First-principles data

compound	symmetry	functional	remark	magnetic moment [μB/formula unit]
LuTi3	P63/mmc	r2SCAN	-	0.00
CoMnPI	P3m1, trigonal	PBE	another spin order may be lower	4.42
MnPt2C4N4	P-1, triclinic	PBEsol	-	0.00
Be3IrRu3V	R-3m, rhombohedral	r2SCAN	-	0.00
Cd11ReAs24	P2, monoclinic	r2SCAN+rVV10	the magnetic order is undecided	0.00
Al2NiCo	P4/mmm, tetragonal	PBE	-	0.54
CuNa5O2Te	P4/mmm, tetragonal	PBEsol	-	0.00
AuCo3Sb12	R-3, rhombohedral	LDA	-	0.00
zinc-blende TiC	F-43m	r2SCAN	-	0.00
Ba3P2	I-42d, tetragonal	r2SCAN+rVV10	-	0.00
szomolnokite (FeSO4·H2O)	C2/c	vdW-DF-cx	in its own antiferromagnetic order	0.00
SbCCl9	R3, rhombohedral	r2SCAN+D4	-	0.00
Co3CdO4	Pm, monoclinic	PBEsol	not the ground state	8.82
EuBa2O3	P-3m1, trigonal	r2SCAN	-	0.00
Co3Se4	C2/c, monoclinic	r2SCAN	-	0.00
NiSc2S	Cmcm, orthorhombic	r2SCAN	-	0.00
NiPtCo4	P6/mmm, hexagonal	r2SCAN+SOC	-	9.03
CuFeSr2O6	Fm-3m, cubic	PBE+U	other calculations of this phase find no net moment	4.00
Co2WTiGe2	I-42d, tetragonal	r2SCAN	-	0.00
NaTc3O9	P-3m1	r2SCAN	-	0.00
Ge7SbO15F	P1, triclinic	HSE06	-	0.00
Fe2Mn2N	P4/mmm, tetragonal	rev-vdW-DF2	-	9.94
Bi3Se4	R-3m, rhombohedral	rev-vdW-DF2	-	0.00
CrSI	Pmmn, orthorhombic	r2SCAN+rVV10	-	3.0
Re2LaSi2	Imma, orthorhombic	r2SCAN	-	0.00
Ta2ON2	R-3m, rhombohedral	r2SCAN	the magnetic order is undecided	0.17
NiMnO3	R3c	r2SCAN+rVV10	-	1.0
AgCo3Ca2	R-3m, rhombohedral	HSE06	another spin order may be lower	4.58
PbGe2Br3Cl3	P1, triclinic	optB86b-vdW	-	0.00
USb2	P4/nmm, tetragonal	HSE12	not the ground state	2.04
CuEuKH4	P21/m, monoclinic	r2SCAN	-	7.0
o-RuMoP	-	r2SCAN	-	0.00